First-principles data

compound  symmetry  theory  result
HgIn6Te4  P-1, triclinic  r²SCAN+rVV10  energy above hull (E_hull) 98 meV/atom; cohesive energy of the solid 2.65 eV/atom; DOS at the Fermi level 0.31 per eV per atom; bare Sommerfeld coefficient 7.9 mJ/(mol K²); volumetric mass density 6.95 g/cm^3; spin-orbit-corrected formation energy per atom -0.223 eV/atom
Ba2Cu3Au  Fmmm, orthorhombic  r²SCAN  energy above hull (E_hull) 53 meV/atom; cohesive energy of the solid 3.43 eV/atom; DOS at the Fermi level 0.39 per eV per atom; bare Sommerfeld coefficient 5.46 mJ/(mol K²); volumetric mass density 7.17 g/cm^3; spin-orbit-corrected formation energy per atom -0.231 eV/atom
Y6SnTe2Se3  C2/m, monoclinic  r²SCAN+rVV10  energy above hull (E_hull) 25 meV/atom; cohesive energy of the solid 5.27 eV/atom; DOS at the Fermi level 0.39 per eV per atom; bare Sommerfeld coefficient 11.2 mJ/(mol K²); volumetric mass density 5.99 g/cm^3; spin-orbit-corrected formation energy per atom -1.716 eV/atom
ZrIr2Si2  P4/nmm, tetragonal  r²SCAN  energy above hull (E_hull) 11 meV/atom; cohesive energy of the solid 6.86 eV/atom; DOS at the Fermi level 0.55 per eV per atom; bare Sommerfeld coefficient 6.45 mJ/(mol K²); volumetric mass density 11.24 g/cm^3; spin-orbit-corrected formation energy per atom -0.992 eV/atom
Y2PtAu  Amm2, orthorhombic  r²SCAN  energy above hull (E_hull) 10 meV/atom; cohesive energy of the solid 5.49 eV/atom; DOS at the Fermi level 0.57 per eV per atom; bare Sommerfeld coefficient 5.36 mJ/(mol K²); volumetric mass density 10.31 g/cm^3; spin-orbit-corrected formation energy per atom -1.157 eV/atom
Sc2Ru5SnB2  P4/mbm  r²SCAN  energy above hull (E_hull) 22 meV/atom; cohesive energy of the solid 6.09 eV/atom; DOS at the Fermi level 0.79 per eV per atom; bare Sommerfeld coefficient 18.7 mJ/(mol K²); volumetric mass density 8.88 g/cm^3; spin-orbit-corrected formation energy per atom -0.567 eV/atom
SrSnGe  P6_3/mmc, hexagonal  r²SCAN  energy above hull (E_hull) 49 meV/atom; cohesive energy of the solid 3.52 eV/atom; DOS at the Fermi level 0.13 per eV per atom; bare Sommerfeld coefficient 0.90 mJ/(mol K²); volumetric mass density 5.24 g/cm^3; spin-orbit-corrected formation energy per atom -0.539 eV/atom
Ir2Te3  R-3c, rhombohedral  r²SCAN  energy above hull (E_hull) 55 meV/atom; cohesive energy of the solid 4.47 eV/atom; DOS at the Fermi level 0.05 per eV per atom; bare Sommerfeld coefficient 0.65 mJ/(mol K²); volumetric mass density 10.93 g/cm^3; spin-orbit-corrected formation energy per atom -0.232 eV/atom
TiMo2S4  C2/m  r²SCAN  energy above hull (E_hull) 58 meV/atom; cohesive energy of the solid 5.02 eV/atom; DOS at the Fermi level 0.23 per eV per atom; bare Sommerfeld coefficient 3.78 mJ/(mol K²); volumetric mass density 5.19 g/cm^3
Fe6ZnGe6  P6/mmm, hexagonal  r²SCAN  energy above hull (E_hull) 96 meV/atom; cohesive energy of the solid 4.01 eV/atom; DOS at the Fermi level 0.35 per eV per atom; bare Sommerfeld coefficient 10.7 mJ/(mol K²); volumetric mass density 7.69 g/cm^3
NiGe4  P4/mmm  r²SCAN+rVV10  energy above hull (E_hull) 186 meV/atom; cohesive energy of the solid 4.16 eV/atom; DOS at the Fermi level 0.36 per eV per atom; bare Sommerfeld coefficient 4.20 mJ/(mol K²); volumetric mass density 6.86 g/cm^3
Sc3C  R-3m, rhombohedral  r²SCAN  energy above hull (E_hull) 78 meV/atom; cohesive energy of the solid 5.28 eV/atom; DOS at the Fermi level 0.72 per eV per atom; bare Sommerfeld coefficient 6.76 mJ/(mol K²); volumetric mass density 3.05 g/cm^3
MgHfPdCu  F-43m, cubic  r²SCAN  energy above hull (E_hull) 45 meV/atom; cohesive energy of the solid 4.43 eV/atom; DOS at the Fermi level 0.58 per eV per atom; bare Sommerfeld coefficient 5.44 mJ/(mol K²); volumetric mass density 9.43 g/cm^3; spin-orbit-corrected formation energy per atom -0.410 eV/atom
Ag2AuZn6  C2/m, monoclinic  r²SCAN  energy above hull (E_hull) 84 meV/atom; cohesive energy of the solid 2.02 eV/atom; DOS at the Fermi level 0.29 per eV per atom; bare Sommerfeld coefficient 6.03 mJ/(mol K²); volumetric mass density 9.11 g/cm^3; spin-orbit-corrected formation energy per atom -0.028 eV/atom
SrPd4Si4  I4/m  r²SCAN  energy above hull (E_hull) 14 meV/atom; cohesive energy of the solid 4.75 eV/atom; DOS at the Fermi level 0.14 per eV per atom; bare Sommerfeld coefficient 2.97 mJ/(mol K²); volumetric mass density 6.48 g/cm^3
Cu2AuAl  Pmmn, orthorhombic  r²SCAN  energy above hull (E_hull) 0.0 meV/atom; cohesive energy of the solid 3.95 eV/atom; DOS at the Fermi level 0.27 per eV per atom; bare Sommerfeld coefficient 2.56 mJ/(mol K²); volumetric mass density 10.72 g/cm^3; spin-orbit-corrected formation energy per atom -0.263 eV/atom